Computed values

According to r²SCAN+U+rVV10, K<sub>6</sub>FeBr<sub>8</sub> (I4/mmm, tetragonal) has a V<sub>zz</sub> at the Fe nucleus of 20.6 ×10²¹ V/m² and an EFG asymmetry (Fe) of 0.06.

According to r²SCAN+rVV10, La<sub>8</sub>SnSb<sub>5</sub> (I-4, tetragonal) has a V<sub>zz</sub> at the Sn nucleus of 3.88 ×10²¹ V/m² and an EFG asymmetry (Sn) of 0.00.

At the DFT (r2SCAN) level, ScZrRu (C2/m, monoclinic) shows a V<sub>zz</sub> at the Sc nucleus of -4.80 ×10²¹ V/m², an EFG asymmetry (Sc) of 1, an absolute value of the nuclear quadrupole coupling constant of scandium of 25.5 MHz, a Sc NQR frequency ν<sub>NQR</sub> (highest line) of 4.89 MHz, a V<sub>zz</sub> at the Zr nucleus of -6.00 ×10²¹ V/m² and an EFG asymmetry (Zr) of 0.70.

At the DFT (r2SCAN) level, MgHf<sub>2</sub>Al<sub>3</sub> (P6<sub>3</sub>/mmc, hexagonal) shows a V<sub>zz</sub> at the Mg nucleus of 1.14 ×10²¹ V/m², an EFG asymmetry (Mg) of 0.00, an absolute value of the nuclear quadrupole coupling constant of magnesium of 5.49 MHz and a Mg NQR frequency ν<sub>NQR</sub> (highest line) of 1.65 MHz.

According to DFT (r2SCAN), Fe2Pt (Fd-3m) has a V<sub>zz</sub> at the Fe nucleus of -8.55 ×10²¹ V/m², an EFG asymmetry (Fe) of 0.00 and a V<sub>zz</sub> at the Pt nucleus of 0.00 ×10²¹ V/m².

According to r²SCAN+rVV10, CsAgO (I4/mmm, tetragonal) has a V<sub>zz</sub> at the O nucleus of -8.89 ×10²¹ V/m², an EFG asymmetry (O) of 0.13, an absolute value of the nuclear quadrupole coupling constant of oxygen of 5.50 MHz and an O NQR frequency ν<sub>NQR</sub> (highest line) of 1.64 MHz.

At the r²SCAN+U level, SrInPuCl<sub>6</sub> (P-31c, trigonal) shows a V<sub>zz</sub> at the Sr nucleus of 2.47 ×10²¹ V/m², an EFG asymmetry (Sr) of 0.10, an absolute value of the nuclear quadrupole coupling constant of strontium of 18.2 MHz, a Sr NQR frequency ν<sub>NQR</sub> (highest line) of 3.04 MHz, a V<sub>zz</sub> at the In nucleus of 0.66 ×10²¹ V/m² and an EFG asymmetry (In) of 0.49.

According to DFT (r2SCAN), SrAu2Zn5 (Immm) has a V<sub>zz</sub> at the Sr nucleus of 5.75 ×10²¹ V/m², an EFG asymmetry (Sr) of 0.38, an absolute value of the nuclear quadrupole coupling constant of strontium of 42.4 MHz and a Sr NQR frequency ν<sub>NQR</sub> (highest line) of 6.99 MHz.

At the DFT (r2SCAN) level, BiWO<sub>4</sub>F (C2/m, monoclinic) shows a V<sub>zz</sub> at the Bi nucleus of -14.9 ×10²¹ V/m², an EFG asymmetry (Bi) of 0.18, an absolute value of the nuclear quadrupole coupling constant of bismuth of 152 MHz, a Bi NQR frequency ν<sub>NQR</sub> (highest line) of 25.2 MHz, a V<sub>zz</sub> at the W nucleus of -7.56 ×10²¹ V/m² and an EFG asymmetry (W) of 0.99.

According to DFT (r2SCAN), MgGa<sub>2</sub>SiAs<sub>4</sub> (I-42m, tetragonal) has a V<sub>zz</sub> at the Mg nucleus of 0.71 ×10²¹ V/m², an EFG asymmetry (Mg) of 0.00, an absolute value of the nuclear quadrupole coupling constant of magnesium of 3.43 MHz, a Mg NQR frequency ν<sub>NQR</sub> (highest line) of 1.03 MHz, a V<sub>zz</sub> at the Ga nucleus of 0.95 ×10²¹ V/m² and an EFG asymmetry (Ga) of 0.00.

According to DFT (r2SCAN), Zr<sub>2</sub>Rh<sub>2</sub>Ge (C2/c, monoclinic) has a V<sub>zz</sub> at the Ge nucleus of 4.80 ×10²¹ V/m², an EFG asymmetry (Ge) of 0.06, an absolute value of the nuclear quadrupole coupling constant of germanium of 22.8 MHz and a Ge NQR frequency ν<sub>NQR</sub> (highest line) of 3.79 MHz.

At the r²SCAN+rVV10 level, Cs<sub>2</sub>CaMgBi<sub>2</sub> (P-4m2, tetragonal) shows a V<sub>zz</sub> at the Bi nucleus of -40.5 ×10²¹ V/m², an EFG asymmetry (Bi) of 0.61, an absolute value of the nuclear quadrupole coupling constant of bismuth of 413 MHz and a Bi NQR frequency ν<sub>NQR</sub> (highest line) of 66.7 MHz.